Task: estimate the r2SCAN+rVV10 result for the SrGa₄(112)/PdS(001) interface (remark: this method failed a lab check: work of separation).
Answer: ideal work of separation 2.09 J/m2

Q: What does r2SCAN+rVV10 give for the Sb₂Te₃(0001)/La₂Zr₂O₇(110) interface?
A: The ideal work of separation is 0.26 J/m2, the minimum distance across the interface d_min is 3.21 Å and the interface dipole barrier is -0.02 eV.

Task: estimate the r2SCAN+rVV10 result for C2/m MnPS3(001) on Pna21 ZnSiN2(100).
Answer: ideal work of separation 0.453 J/m2, minimum distance across the interface d_min 2.94 Å and interface dipole barrier -0.158 eV

Task: estimate the r2SCAN+rVV10 result for Pm-3n Nb3Te(110) on Fm-3m K2S(110) (remark: this method failed a lab check: work of separation).
Answer: ideal work of separation 1.52 J/m2

Q: What does r2SCAN+rVV10 give for Pm-3m LuPd(110) on Pnma SrSnO3(001) (remark: this method failed a lab check: work of separation)?
A: The ideal work of separation is 3.48 J/m2.

Q: What does r2SCAN+rVV10 give for I-42d CuAlSe2(110) on F-43m GaN(110)?
A: The ideal work of separation is 0.941 J/m2, the minimum distance across the interface d_min is 1.88 Å and the interface dipole barrier is 0.682 eV.

Task: estimate the r2SCAN+rVV10 result for the ZnTiO₃(0001)/GeSe(100) interface.
Answer: ideal work of separation 0.59 J/m2, minimum distance across the interface d_min 2.58 Å and interface dipole barrier 0.56 eV

Q: What does r2SCAN+rVV10 give for Pm-3m NbO(100) on P42/mnm MgF2(100) (remark: this method failed a lab check: work of separation)?
A: The ideal work of separation is 1.14 J/m2.

Q: What does r2SCAN+rVV10 give for the CaGa₄O₇(100)/tetragonal GeO₂(100) interface?
A: The ideal work of separation is 1.63 J/m2, the minimum distance across the interface d_min is 1.90 Å and the interface dipole barrier is -0.79 eV.

Q: What does r2SCAN+rVV10 give for the AgI(110)/Mg₂NF(101) interface, lattice match 2?
A: The ideal work of separation is 0.577 J/m2, the minimum distance across the interface d_min is 2.17 Å and the interface dipole barrier is 1.08 eV.

Task: estimate the r2SCAN+rVV10 result for Zn(0001)/HfO₂(001) (tetragonal zirconia structure) (remark: this method failed a lab check: a work of adhesion's change between two substrates).
Answer: ideal work of separation 0.46 J/m2, work of adhesion (capped at twice the metal surface energy) 0.46 J/m2 and angle of contact 102 deg

Task: estimate the r2SCAN+rVV10 result for the InGaP₂(100) [zincblende (110)]/AlInP₂(100) [zincblende (110)] interface.
Answer: work of separation W_sep 2.10 J/m2, closest atomic contact across the interface 2.36 Å and interface dipole potential step 0.09 eV

Task: estimate the r2SCAN+rVV10 result for the CaAg(111)/InGaZnO₄(112̄0) interface (remark: this method failed a lab check: work of separation).
Answer: ideal work of separation 2.51 J/m2

Q: What does r2SCAN+rVV10 give for R-3 TiNb3O6(10-11) on Pm-3m LaAlO3(110)?
A: The ideal work of separation is 1.99 J/m2, the minimum distance across the interface d_min is 1.81 Å and the interface dipole barrier is 0.08 eV.

Task: estimate the r2SCAN+rVV10 result for the AlN(112̄0)/ScBO₃(101̄1) interface.
Answer: ideal work of separation 1.68 J/m2, minimum distance across the interface d_min 1.80 Å and interface dipole barrier 1.07 eV

Q: What does r2SCAN+rVV10 give for Cmcm LaRh(111) on Fm-3m CaO(100) (remark: this method failed a lab check: work of separation)?
A: The ideal work of separation is 0.709 J/m2.